## 4H-carborundum, +3% [1-100]/[11-20] shear strain
HSE06 results
mean distance to the nearest neighbour: 1.870 Å
shortest distance from Si to its first shell of neighbours: 1.869 Å
longest distance from Si to its first shell of neighbours: 1.892 Å